* SnSb2Te4(0001) [R-3m] grown on CuAlTe2(110) [I-42d]: r2SCAN+rVV10 with HSE06 band edges valence offset (film less substrate) 0.0740 eV, conduction offset (film less substrate) -1.82 eV
* Fm-3m MgS(100) on I41/amd Mg2NF(001): r2SCAN+rVV10 with HSE06 band edges valence offset (film less substrate) -0.155 eV, conduction offset (film less substrate) 0.00658 eV
* Zn2SnO4(010) [Imma] [spinel (110)] grown on Li2Se(110) [Fm-3m]: r2SCAN+rVV10 with HSE06 band edges valence offset (film less substrate) -1.27 eV, conduction offset (film less substrate) -2.13 eV
* InAs(110) [F-43m] grown on GeO2(110) [P4_2/mnm]: r2SCAN+rVV10 with HSE06 band edges valence offset (film less substrate) 2.69 eV, conduction offset (film less substrate) -0.76 eV